Simulation summary

With HSE06, we obtain for Zr_{Si} in melt-quenched amorphous silicon-nitrogen-oxygen (40 at.% Si, 40 at.% N and 20 at.% O) (mean of the individual site values) (remark: this method missed its lab check in oxides; a learned potential made the glass; only 1 of 6 sites gave a value) a vertical level above valence band (charge +1 to 0) of 1.22 eV and a vertical level below conduction band (charge +1 to 0) of 3.56 eV. Calculations on Tl_{Si} in melt-quenched amorphous Si₃N₄ (mean of the individual site values) with HSE06 (remark: this method missed its lab check in oxides; a learned potential made the glass; only 3 of 6 sites gave a value; often inside a band) yield a vertical level above valence band (charge -1 to -2) of 4.52 eV and a vertical level below conduction band (charge -1 to -2) of -0.36 eV. With HSE06, we obtain for Pt_{In} in melt-quenched amorphous indium-oxygen (40 at.% In and 60 at.% O) (mean of the individual site values) (remark: this method missed its lab check; a learned potential made the glass; only 2 of 6 sites gave a value) a vertical level above valence band (charge -2 to -1) of 2.15 eV, a vertical level below conduction band (charge -2 to -1) of 0.00 eV, a vertical level above valence band (charge -3 to -2) of 1.63 eV and a vertical level below conduction band (charge -3 to -2) of 0.52 eV. Calculations on Ni_{Si} in melt-quenched amorphous silicon-nitrogen-oxygen (36.4 at.% Si, 18.2 at.% N and 45.5 at.% O) (mean of the individual site values) with HSE06 (remark: this method missed its lab check in oxides; a learned potential made the glass; HSE06 spreads holes too much in silica) yield a vertical level above valence band (charge 0 to -1) of 2.16 eV, a vertical level below conduction band (charge 0 to -1) of 3.27 eV, a vertical level above valence band (charge -1 to -2) of 4.20 eV, a vertical level below conduction band (charge -1 to -2) of 1.25 eV, a vertical level above valence band (charge -2 to -1) of 1.79 eV and a vertical level below conduction band (charge -2 to -1) of 3.69 eV. Calculations on interstitial Li in amorphous ZrO2 (mean over sites) with HSE06 (remark: this method missed its lab check; a learned potential made the glass; only 1 of 6 sites gave a value) yield a vertical level above valence band (charge 0 to +1) of 3.48 eV and a vertical level below conduction band (charge 0 to +1) of 1.50 eV.